r²SCAN predicts that BiRu2Sb (No. 14) (2/2 superlattice) has a formation energy of 0.07 eV/atom.
HSE06 on a learned potential's paths gives Cu migration by the interstitial mechanism in Cu2CoSiS4 (I-42m) (charge: 1, path: the easiest) a migration barrier of 0.29 eV.
r²SCAN predicts that SrCuBS4 (I4/mcm) has a net magnetic moment of 0.00 μB/atom.
r²SCAN predicts that ZrCoPt2 (P4/mmm) has a mean interband ε2 from 800 to 2500 nm of 27.